Simulation summary

* NaInGe₂O₆ pyroxene: r²SCAN heat of formation -1.9 eV atom⁻¹
* SrNiTiS3 (P21/m): r²SCAN V_zz at the Sr nucleus 3.48 ×10²¹ V/m², asymmetry parameter η of the Sr EFG tensor 0.95, magnitude of e²qQ/h at the Sr site 25.7 MHz, highest Sr NQR frequency 3.94 MHz, V_zz at the Ni nucleus 1.71 ×10²¹ V/m², asymmetry parameter η of the Ni EFG tensor 0.77
* Cs2MgZnAg2Se4 (C222): vdW-DF-cx average electron effective mass 0.27 m_0
* monolayer GeSe on Pt(100): r²SCAN+rVV10 with HSE06 band edges (remark: the sheet didn't stay whole; this method failed a lab check: a barrier's change between two contacts, against spectra) barrier height Φ_Bn 0.822 eV, barrier height Φ_Bp 1.048 eV
* N8 Nb1 Ti7 (Fm3̄m): r²SCAN F_vib(50 K) 71 meV per atom, F_vib(100 K) 70 meV per atom, F_vib(200 K) 63 meV per atom, F_vib(298 K) 50 meV per atom, F_vib(600 K) -26 meV per atom, F_vib(1000 K) -183 meV per atom
* calcium thiocyanate (C2/c): GW (G0W0 from r²SCAN) calculated minimum direct band gap 6.24 eV, QP renormalization factor Z_VBM 0.79, quasiparticle weight at the conduction band minimum 0.81
* As1 Ba1 Mn2 P1 (I4mm): PBEsol frequency of the lowest Γ-point optical mode (negative values denote imaginary frequencies) 100.6 cm⁻¹
* Ir3 Mo2 Rh3 (P6̄m2), neutral Mo vacancy defect (site 2 of 2), supercell size: 24 atoms, reference: pure elements: r²SCAN formation enthalpy 2.5 eV
* scheelite lutetium niobate (I4₁/a): r²SCAN directionally averaged hole effective mass (harmonic mean) 2.060 m_0
* Ca2V3O8 (C2/m): r²SCAN+U magnetic Curie temperature 37 K, T_MF 79 K, paramagnetic Curie–Weiss temperature 78 K, magnon band width 74 meV, magnon stiffness constant D 40 meV Å², exchange stiffness A 0.31 pJ/m
* Rb2Cu2TiS4 (P42/mcm), Mg on Cu's site, in the growth that favours it most: r²SCAN with HSE06 band edges (remark: further charges may be stable) formation energy E_f of the defect with charge +1 for a Fermi level at the top of the valence band -0.54 eV, formation energy E_f of the defect with charge 0 for a Fermi level at the top of the valence band 1.11 eV, formation energy E_f of the defect with charge -1 for a Fermi level at the top of the valence band 3.94 eV
* BiTa3O9 (P21/m): HSE06 calculated minimum direct band gap 4.29 eV, calculated band gap with SOC 4.04 eV
* amorphous Ge40Si27Se33: r²SCAN (remark: a learned potential made the glass) static relative permittivity ε_r 15.536
* Hf4O5 (I4/m): PET-OMat-S (machine-learned potential) frequency of the lowest Γ-point optical mode (negative values denote imaginary frequencies) 76.68 cm⁻¹
* glassy InAsSbSe (atomic ratio In:As:Sb:Se = 9:29:10:52): r²SCAN+rVV10 (remark: a learned potential made the glass; this method failed its lab check; its conductivities tend to be low) 600 K thermal conductivity by the Allen-Feldman (AF) method 0.159 W/m·K
* I1 O2 U1 (Cmcm): r²SCAN+rVV10 ΔE_hull 0.0 meV per atom, energy of cohesion 6.10 eV atom⁻¹, calculated density 7.18 g/cm^3, spin-orbit-corrected formation energy per atom -2.845 eV atom⁻¹